Computed values

Within r²SCAN, Sm$_{2}$Be$_{2}$GeO$_{7}$ (P-42$_{1}$m) is found to have an isochoric heat capacity (50 K) of 26 J/(mol K), an isochoric heat capacity (100 K) of 77 J/(mol K), an isochoric heat capacity (200 K) of 156 J/(mol K), an isochoric heat capacity (298 K) of 206 J/(mol K), an isochoric heat capacity (600 K) of 268 J/(mol K) and an isochoric heat capacity (1000 K) of 287 J/(mol K).
Within r²SCAN, B2 NiGa is found to have an isochoric heat capacity (50 K) of 14.6 J/(mol K), an isochoric heat capacity (100 K) of 32.8 J/(mol K), an isochoric heat capacity (200 K) of 44.4 J/(mol K), an isochoric heat capacity (298 K) of 47.2 J/(mol K), an isochoric heat capacity (600 K) of 49.2 J/(mol K) and an isochoric heat capacity (1000 K) of 49.6 J/(mol K).
Within r²SCAN, intermetallic CaCuAl (P-62m) is found to have an energy above hull of 47 meV/atom, a cohesive energy of 3.44 eV/atom, a states at Fermi level of 0.47 per eV per atom, an unenhanced Sommerfeld coefficient of 3.33 mJ/(mol K²) and a density of 3.66 g/cm³.
Within r²SCAN, K$_{6}$HfF$_{12}$ (potassium hafnium fluoride) (R-3) is found to have an energy above hull of 74 meV/atom, a cohesive energy of 4.12 eV/atom, a states at Fermi level of 0.69 per eV per atom, an unenhanced Sommerfeld coefficient of 31.0 mJ/(mol K²), a density of 2.91 g/cm³ and a formation energy with spin-orbit coupling of -2.959 eV/atom.